r²SCAN+rVV10 gives BaGeAs2 in C2/c an electron effective mass at 2° from c* of 1.8 m_e and an effective mass of electrons in the plane perpendicular to that direction of 0.30 m_e.

r2SCAN meta-GGA predicts that KSnIO6 in P312 has an ab-plane effective electron mass of 0.51 m_e and a m_e* along c of 0.97 m_e.

r²SCAN+U predicts that CoPdTeO6 in P-31c has an ab-plane effective electron mass of 2.2 m_e and a m_e* along c of 4.7 m_e.

r2SCAN meta-GGA predicts that Sr2ErNpN4 in P2/m has an electron effective mass along [010] of 0.30 m_e, a m_e* (6° from [101]) of 0.46 m_e and a m_e* (9° from [10−1]) of 1.2 m_e.

r2SCAN meta-GGA predicts that AgAu2O4 in I4_1/a has an ab-plane effective electron mass of 3.3 m_e and a m_e* along c of 8.8 m_e.

r²SCAN+U+rVV10 gives MnGeO2 in P2_1 a conduction-band effective mass at 2° from the a axis of 0.32 m_e, an electron effective mass at 2° from c* of 2.3 m_e and an electron effective mass along [010] of 2.5 m_e.

r2SCAN meta-GGA predicts that Li8ThO6 in R-3 has an ab-plane effective electron mass of 0.71 m_e and a m_e* along c of 0.72 m_e.

r²SCAN+U+rVV10 gives FeSb2F12 in P-1 an effective electron mass at 10° to the b* axis of 0.72 m_e, a m_e* (23° from [10−1]) of 0.76 m_e and a m_e* (10° from [101]) of 0.79 m_e.

r²SCAN+rVV10 gives C15H12N2O4S in P-1 a m_e* (13° from [1−10]) of 14 m_e, a m_e* (20° from [111]) of 16 m_e and a m_e* (21° from [11−1]) of 26 m_e.

r²SCAN+rVV10 predicts that Au(AsF6)F in P2_1/c has a m_e* along c of 1.7 m_e and an electron effective mass along [010] of 24 m_e.

r2SCAN meta-GGA predicts that Y4O(NO3)(OH)9 in P21 has an effective electron mass in the a direction of 17 m_e.

r2SCAN meta-GGA predicts that Cu3NbSe3S in R3m has an ab-plane effective electron mass of 1.1 m_e and a m_e* along c of 1.3 m_e.

r2SCAN meta-GGA predicts that Na3Cu3As2 in R-3m has an ab-plane effective electron mass of 0.13 m_e and a m_e* along c of 1.4 m_e.

r2SCAN meta-GGA predicts that Tl2SeCl2F4 in I4/mmm has an ab-plane effective electron mass of 19 m_e and a m_e* along c of 0.33 m_e.

r²SCAN+rVV10 predicts that C7H7ClN2 in P-1 has an electron effective mass m_e* (8° off the b-axis) of 1.2 m_e, a conduction-band effective mass 13° off the bc-plane normal of 3.4 m_e and an electron effective mass perpendicular to the ab plane of 50 m_e.

r²SCAN+rVV10 predicts that SrCdGeSe4 in Ama2 has an effective electron mass in the a direction of 0.42 m_e, a m_e* along c of 0.45 m_e and an electron effective mass along [010] of 0.56 m_e.

r2SCAN meta-GGA gives NaTbSi2O6 in P-1 a m_e* (21° from [1−1−1]) of 0.55 m_e, a m_e* (16° from [11−1]) of 0.56 m_e and a m_e* (25° from [101]) of 0.58 m_e.

r2SCAN meta-GGA predicts that Cd(BF4)F in C2/c has a m_e* along c of 0.56 m_e, an effective electron mass along a* of 0.70 m_e and an electron effective mass along [010] of 0.84 m_e.

r2SCAN meta-GGA predicts that SrMg2Al2N4 in Cm has a conduction-band effective mass 10° off the bc-plane normal of 0.31 m_e, an electron effective mass along [010] of 0.32 m_e and an electron effective mass m_e* at 10° from c of 0.33 m_e.

r²SCAN+rVV10 gives Na2TlPaTe4 in P2/m an electron effective mass along [010] of 4.5 m_e and a m_e* (2° from [101]) of 22 m_e.

r2SCAN meta-GGA gives Na4SnO4 in Cmcm an effective electron mass in the a direction of 0.40 m_e, a m_e* along c of 0.42 m_e and an electron effective mass along [010] of 0.42 m_e.

r²SCAN+U+rVV10 predicts that FeThCl6 in C2/c has an effective electron mass in the a direction of 13 m_e.

r2SCAN meta-GGA predicts that Bi8Ti4O21 in C2 has an electron effective mass along [010] of 2.1 m_e and a m_e* along c of 5.4 m_e.

r²SCAN+rVV10 predicts that Rb3PrBi2Se6 in C2/m has a conduction-band effective mass at 2° from the a axis of 0.42 m_e, an electron effective mass along [010] of 0.46 m_e and an electron effective mass at 2° from c* of 3.9 m_e.

r2SCAN meta-GGA gives BaPb(CO3)2 in C2/c a conduction-band effective mass 8° off the bc-plane normal of 1.3 m_e, an electron effective mass along [010] of 1.7 m_e and an electron effective mass m_e* at 8° from c of 2.2 m_e.

r2SCAN meta-GGA gives Sr5Ge2N6 in C2/c an electron effective mass along [010] of 0.27 m_e, an electron effective mass at 10° from c* of 0.32 m_e and a conduction-band effective mass at 10° from the a axis of 0.36 m_e.

r²SCAN+rVV10 gives AlH2P3O10·2H2O in P2/c a m_e* (22° from [10−1]) of 0.49 m_e, an electron effective mass along [010] of 0.53 m_e and an electron effective mass along [101] of 0.55 m_e.

r²SCAN+U+rVV10 predicts that C4H20MnN4O18V6 in P-1 has a conduction-band effective mass at 2° from the a axis of 1.2 m_e, an electron effective mass at 18° from c* of 6.5 m_e and an effective electron mass at 8° to the b* axis of 23 m_e.

r²SCAN+rVV10 gives Sr5InSe6 in C2/m a conduction-band effective mass 7° off the bc-plane normal of 4.6 m_e, an electron effective mass along [010] of 6.3 m_e and an electron effective mass m_e* at 7° from c of 7.7 m_e.

r2SCAN meta-GGA gives BiAlO3 in P2_1/c a conduction-band effective mass at 13° from the a axis of 0.73 m_e, an electron effective mass at 13° from c* of 1.0 m_e and an electron effective mass along [010] of 1.1 m_e.

r²SCAN+rVV10 predicts that SiSeS in Cmmm has a m_e* along c of 0.13 m_e, an effective electron mass in the a direction of 1.9 m_e and an electron effective mass along [010] of 2.0 m_e.

r²SCAN+rVV10 gives CsLaPo2 in R-3m an ab-plane effective electron mass of 0.51 m_e and a m_e* along c of 0.64 m_e.